Simulation summary

According to r2SCAN, CrB-type NbB [Cmcm] (+1.5% biaxial strain in the (010) plane) has a lowest optical phonon at the zone centre (negative if imaginary) of 209.5 cm⁻¹.

According to r²SCAN and r²SCAN+rVV10, WMo$_2$Se$_2$S$_4$ [P3m1, #156] has a highest polar longitudinal frequency of 466 cm-1.

According to r2SCAN, BaGa$_4$O$_7$ (barium gallium oxide) [Pmn2$_1$, #31] (remark: signs depend on the cell's orientation) has a piezoelectric strain coefficient (d15) of 8.0 pC/N, a piezoelectric strain coefficient (d24) of 16.2 pC/N, a piezoelectric strain coefficient (d31) of -0.8 pC/N, a piezoelectric strain coefficient (d32) of -4.9 pC/N and a piezoelectric strain coefficient (d33) of 30.0 pC/N.

At the r2SCAN level, Ni5Rh2Cu [I4/mmm] shows a nearest neighbours (Ni–Cu) of 2.47 Å, a nearest neighbours (Ni–Ni) of 2.47 Å and a nearest neighbours (Ni–Rh) of 2.56 Å.

At the r²SCAN+U level, SrMnF$_4$ (strontium manganese fluoride) [Cmcm, #63] shows a formation energy of -3.52 eV per atom.

According to PBEsol, SrThCl$_6$ (strontium thorium chloride) [R-3, #148] (+2.25% shear strain between [11-20] and [0001]) has a lowest optical phonon at the zone centre (negative if imaginary) of 47.17 cm⁻¹, a mean electronic relative permittivity of 2.951 and a long-wavelength refractive index (mean over directions) of 1.718.

At the r2SCAN level, Ti5NiRu4 [P4/mmm] shows a mean Bader charge (Ti) of 1.42 e, a mean Bader charge (Ni) of -1.22 e and a mean Bader charge (Ru) of -1.47 e.

At the r²SCAN + spin-orbit coupling level, mobile holes (h⁺) in Sb$_4$SiTe$_7$ [P-3m1, #164] (remark: The undoped crystal's own electrons and holes change the coefficient by 10 μV/K or more up to 10¹⁸ per cm³ at 300 K, up to 10¹⁹ at 600 K and up to 10²⁰ at 900 K, and the second set's often at heavier doping and lower temperature too. Those values hang on the gap, and on giving electrons and holes the same relaxation time. r2SCAN usually makes a gap too narrow. HSE06 gives these bands a gap of 0.08 eV) shows a Seebeck coefficient at 300 K (doping 1e+18 per cm³) of 115 μV/K, a Seebeck coefficient at 300 K (doping 1e+19 per cm³) of 186 μV/K and a Seebeck coefficient at 300 K (doping 1e+20 per cm³) of 119 μV/K.

According to r²SCAN+rVV10, Ce$_4$O$_4$I$_3$Br [P4mm, #99] has an electrons per atom (filled shells, I 5p) of 5.3, a band centre from the valence band top (filled shells, I 5p) of -3.76 eV, an electrons per atom (filled shells, Br 4p) of 5.4 and a band centre from the valence band top (filled shells, Br 4p) of -4.39 eV.

According to r²SCAN+U+rVV10 shifted to the HSE06 gap, FeAl$_2$Cl$_8$ (iron aluminum chloride) [C2/m, #12] has a refractive index at long wavelengths of 1.72, an electronic permittivity of 2.94, a refractive index at 589 nm of 1.74, a birefringence at long wavelengths of 0.047, a birefringence at 589 nm of 0.050 and a Abbe number of 41.

At the r²SCAN+rVV10 level, Fm-3m RbI(100) on R-3m B6O(01-12) shows a work of separation of 0.611 J/m², a shortest distance across of 2.38 Å and an interface dipole of -2.22 eV.

According to r2SCAN, Sr$_3$PtCu intermetallic [P2$_1$/m, #11] has a states at the Fermi level of 0.57 per eV per atom.

At the r²SCAN+U level, Sr$_6$NiRu$_2$O$_{12}$ (strontium nickel ruthenium oxide) [C2/m, #12] (remark: without LO-TO splitting) shows a highest zone-center phonon of 788 cm⁻¹.

According to r2SCAN, Ba$_7$MgGa$_{32}$O$_{56}$ (barium magnesium gallium oxide) [C2, #5] has a magnetic moment of 0.00 μB per atom.

At the r2SCAN level, Pt$_{2}$VNb [Cmmm, #65] shows a nearest neighbours (Nb–Nb) of 2.76 Å, a nearest neighbours (Pt–Pt) of 2.76 Å and a nearest neighbours (V–V) of 2.76 Å.

According to HSE06, a neutral boron interstitial in La$_2$Au$_7$Al$_3$ intermetallic [P2/m, #10] (24-atom cell) has a density of states within about 0.4 eV of the Fermi level of 0.331 states/eV per atom.